DFT results

Within r²SCAN, Pd4InSn12 intermetallic (#204) is found to have a Bader partial charge averaged over Pd sites of -0.85 e, a Bader partial charge averaged over In sites of 0.33 e and a Bader partial charge averaged over Sn sites of 0.26 e.
Within r²SCAN, Ta6CrAl intermetallic (#200) is found to have a Bader partial charge averaged over Ta sites of 0.04 e, a Bader partial charge averaged over Cr sites of -0.20 e and a Bader partial charge averaged over Al sites of -0.02 e.
FeGe2 (iron germanide) (#225) was studied in r²SCAN, where its Bader partial charge averaged over Fe sites equals 0.11 e and its Bader partial charge averaged over Ge sites equals -0.06 e.
SbSiSe3 (R-3) was studied in r2SCAN+rVV10, where its Bader partial charge averaged over Sb sites equals 1.00 e, its Bader partial charge averaged over Si sites equals 1.63 e and its Bader partial charge averaged over Se sites equals -0.88 e.